Simulation summary

We ran PET-OMAD-S (machine-learned potential) on SiO₂ in Ama2 and found that its unit-cell volume (24 atoms) is 370.6 Å³.
We ran r2SCAN+D3(BJ) on BaSrCa₂Zn₂Te₆ in Amm2 and found that its volume of the conventional unit cell is 767.7 Å³ and its number of formula units Z is 2.
We ran PET-OMat-S (machine-learned potential) on CaMnFeC₂ in Fdd2 and found that its cell volume V is 456.5 Å³ and its number of formula units Z is 8.
When ordered Hf₀.₅Ti₀.₅Se₂ in Imma is calculated with DFT-r2SCAN, the unit cell volume is 584.1 Å³ and the number of atoms in the cell is 24.
We ran DFT-r2SCAN on CSi3Ge4 in R3m and found that its volume of the unit cell (hexagonal axes, 24 atoms) is 457.6 Å³.
We ran rVV10 on GaSF in Pnnm and found that its unit-cell volume (Z = 4) is 214.4 Å³ and its volume per atom is 17.87 Å³.
We ran DFT-r2SCAN on MnFe in Pmma and found that its cell volume V is 53.44 Å³ and its number of atoms in the cell is 4.
We ran DFT-PBEsol on Pb₂CuO₂Br in R3̄m and found that its cell volume (hexagonal axes) is 394.7 Å³ and its number of atoms in the cell is 18.
When Nb3Mo2Ru in Cmmm is calculated with DFT-r2SCAN, the unit cell volume (Z = 4) is 392.9 Å³ and the volume per atom is 16.37 Å³.
When VGa₃ in I4/mmm is calculated with PET-OMat-S (machine-learned potential), the volume of the conventional unit cell (Z = 2) is 119.1 Å³.
We ran DFT-HSE06 on Hf₂TaV₃C₄ in P3̄m1 and found that its unit-cell volume is 125.2 Å³, its number of formula units Z is 1 and its volume per atom is 12.52 Å³.
When MgHg₃Se₂Te₂ in P3m1 is calculated with PET-OMat-S (machine-learned potential), the volume of the unit cell is 529.3 Å³ and the number of atoms in the cell is 16.